{"formula": "N2 Ra1 Si1", "sg": "#64", "xc": "DFT (r2SCAN)", "cell volume V [Å³]": 517.4, "number of atoms in the cell": 32}
{"formula": "P1 Sc1 Te1 Y1", "sg": "#160", "xc": "DFT (r2SCAN)", "cell volume V (hexagonal axes) [Å³]": 287.0, "number of atoms in the cell": 12}
{"formula": "MgPtAgGa", "sg": "F-43m", "xc": "DFT (PBE)", "cell volume V [Å³]": 265.6, "number of atoms in the cell": 16}
{"formula": "Au3 Ca1 Ni2", "sg": "#191", "xc": "r2SCAN+rVV10", "cell volume V (6 atoms) [Å³]": 105.3}
{"formula": "lanthanum strontium aluminate", "sg": "#107", "xc": "r2SCANh", "cell volume V [Å³]": 176.3, "number of formula units Z": 2}
{"formula": "La2Co15Br2", "sg": "P-3", "xc": "DFT (PBE)", "cell volume V [Å³]": 328.3, "number of formula units Z": 1}
{"formula": "Au2 V1", "sg": "#63", "xc": "hybrid DFT (HSE06)", "cell volume V (12 atoms) [Å³]": 204.0}
{"formula": "Hg1 Y1", "sg": "#221", "xc": "DFT (PBEsol)", "cell volume V [Å³]": 49.31, "number of formula units Z": 1}
{"formula": "Nb8Cd", "sg": "I4/mmm", "xc": "vdW-DF2", "cell volume V [Å³]": 353.3, "number of atoms in the cell": 18}
{"formula": "Bi2 Ca1 Mg2", "sg": "#164", "xc": "hybrid DFT (HSE06)", "cell volume V [Å³]": 150.8, "number of atoms in the cell": 5, "volume per atom [Å³]": 30.16}
{"formula": "nickel digermanide", "sg": "#64", "xc": "DFT (r2SCAN)", "cell volume V (24 atoms) [Å³]": 355.7}
{"formula": "Ga4 Ir1 Rh3", "sg": "#123", "xc": "DFT (r2SCAN)", "cell volume V (8 atoms) [Å³]": 109.0}